With r²SCAN, we obtain for YCs3F7 (Cm, No. 8) an electron effective mass m_n* (density of states) of 3.3 m_0, a conduction band effective density of states N_c at room temperature of 1.5e+20 cm^-3, a hole effective mass of 7.0 m_0, a m_h* (DOS) of 8.8 m_0, a N_v at room temperature of 6.6e+20 cm^-3 and a VB1–VB2 splitting in the spin channel of the VBM of 0.11 eV.
Calculations on strontium magnesium molybdate (C2/m, No. 12) with r²SCAN yield an electron effective mass m_n* (density of states) of 2.3 m_0, a conduction band effective density of states N_c at room temperature of 8.9e+19 cm^-3, an energy separation between the two lowest conduction bands of 0.52 eV, a hole effective mass of 2.2 m_0, a m_h* (DOS) of 6.2 m_0 and a N_v at room temperature of 3.9e+20 cm^-3.
Calculations on In3NaF6 (Fm-3m, No. 225) with r²SCAN yield an electron effective mass m_n* (density of states) of 1.2 m_0, a conduction band effective density of states N_c at room temperature of 3.5e+19 cm^-3, an energy separation between the two lowest conduction bands of 1.12 eV, a hole effective mass of 2.0 m_0, a m_h* (DOS) of 4.8 m_0 and a N_v at room temperature of 2.6e+20 cm^-3.
With r2SCAN+U, we obtain for NH4VP2O7 (P21/c) an electron effective mass m_n* (density of states) of 6.0 m_0, a conduction band effective density of states N_c at room temperature of 3.7e+20 cm^-3, an energy offset of the next same-spin conduction band of 0.00 eV, an opposite-spin CB edge relative to the overall CB minimum of 1.28 eV, a hole effective mass of 36 m_0 and a m_h* (DOS) of 14 m_0.
Calculations on TiRb2TeO6 (R3, No. 146) with r²SCAN yield an electron effective mass m_n* (density of states) of 1.9 m_0, a conduction band effective density of states N_c at room temperature of 6.5e+19 cm^-3, an energy separation between the two lowest conduction bands of 1.49 eV, a hole effective mass of 14 m_0, a m_h* (DOS) of 15 m_0 and a N_v at room temperature of 1.5e+21 cm^-3.
With r²SCAN, we obtain for Mo4ZrNa4O16 (I41/a, No. 88) an electron effective mass m_n* (density of states) of 5.0 m_0, a conduction band effective density of states N_c at room temperature of 2.8e+20 cm^-3, an energy separation between the two lowest conduction bands of 0.00 eV, a hole effective mass of 17 m_0, a m_h* (DOS) of 17 m_0 and a N_v at room temperature of 1.8e+21 cm^-3.
With r2SCAN+U, we obtain for MoInSr2O6 (I4/mmm, No. 139) an electron effective mass m_n* (density of states) of 4.0 m_0, a conduction band effective density of states N_c at room temperature of 2e+20 cm^-3, an energy offset of the next same-spin conduction band of 0.14 eV, a hole effective mass of 5.8 m_0, a m_h* (DOS) of 5.8 m_0 and a N_v at room temperature of 3.5e+20 cm^-3.
Calculations on VFr2Cl5 (P4/mmm, No. 123) with r2SCAN+U+rVV10 yield an electron effective mass m_n* (density of states) of 9.5 m_0, a conduction band effective density of states N_c at room temperature of 7.4e+20 cm^-3, an energy offset of the next same-spin conduction band of 1.07 eV, a hole effective mass of 11 m_0, a m_h* (DOS) of 9.7 m_0 and a N_v at room temperature of 7.5e+20 cm^-3.
With r2SCAN+rVV10, we obtain for zirconium diselenide (I4/m, No. 87) an electron effective mass m_n* (density of states) of 2.7 m_0, a conduction band effective density of states N_c at room temperature of 1.1e+20 cm^-3, an energy separation between the two lowest conduction bands of 0.00 eV, a hole effective mass of 0.53 m_0, a m_h* (DOS) of 1.3 m_0 and a N_v at room temperature of 3.6e+19 cm^-3.
Calculations on TaDy3O7 (C2221, No. 20) with r²SCAN yield an electron effective mass m_n* (density of states) of 1.7 m_0, a conduction band effective density of states N_c at room temperature of 5.5e+19 cm^-3, an energy separation between the two lowest conduction bands of 0.09 eV, a hole effective mass of 2.0 m_0, a m_h* (DOS) of 2.2 m_0 and a N_v at room temperature of 8e+19 cm^-3.
Calculations on BiMgF5 (C2/c) with r²SCAN yield an electron effective mass m_n* (density of states) of 2.7 m_0, a conduction band effective density of states N_c at room temperature of 1.1e+20 cm^-3, an energy separation between the two lowest conduction bands of 0.44 eV, a hole effective mass of 4.1 m_0, a m_h* (DOS) of 5.8 m_0 and a N_v at room temperature of 3.5e+20 cm^-3.
With r2SCAN+rVV10, we obtain for NbC2H6SeCl5 (Cmc21) an electron effective mass m_n* (density of states) of 13 m_0, a conduction band effective density of states N_c at room temperature of 1.2e+21 cm^-3, an energy separation between the two lowest conduction bands of 0.00 eV, a hole effective mass of 3.3 m_0, a m_h* (DOS) of 4.5 m_0 and a N_v at room temperature of 2.4e+20 cm^-3.
Calculations on Sn2Ba3 (P43212, No. 96) with r²SCAN yield an electron effective mass m_n* (density of states) of 3.7 m_0, a conduction band effective density of states N_c at room temperature of 1.8e+20 cm^-3, an energy separation between the two lowest conduction bands of 0.00 eV, a hole effective mass of 2.0 m_0, a m_h* (DOS) of 3.9 m_0 and a N_v at room temperature of 1.9e+20 cm^-3.
With r2SCAN+U, we obtain for W4ZrO12 (I4/mmm, No. 139) an electron effective mass m_n* (density of states) of 0.72 m_0, a conduction band effective density of states N_c at room temperature of 1.5e+19 cm^-3, an energy offset of the next same-spin conduction band of 0.00 eV, a hole effective mass of 3.4 m_0, a m_h* (DOS) of 11 m_0 and a N_v at room temperature of 8.9e+20 cm^-3.
With r2SCAN+U, we obtain for lithium chromium pyrophosphate (P21, No. 4) an electron effective mass m_n* (density of states) of 2.2 m_0, a conduction band effective density of states N_c at room temperature of 8e+19 cm^-3, an energy offset of the next same-spin conduction band of 0.16 eV, an opposite-spin CB edge relative to the overall CB minimum of 1.13 eV, a hole effective mass of 6.0 m_0 and a m_h* (DOS) of 4.1 m_0.
With r²SCAN, we obtain for Hf3Mn2S8 (C2/m, No. 12) an electron effective mass m_n* (density of states) of 1.2 m_0, a conduction band effective density of states N_c at room temperature of 3.5e+19 cm^-3, an energy offset of the next same-spin conduction band of 0.12 eV, a hole effective mass of 1.8 m_0, a m_h* (DOS) of 3.0 m_0 and a N_v at room temperature of 1.3e+20 cm^-3.